Calculated properties

GLLB-SC gives IrVO4 in P21 a calculated Eg,dir − Eg (GLLB-SC) of 0.06 eV.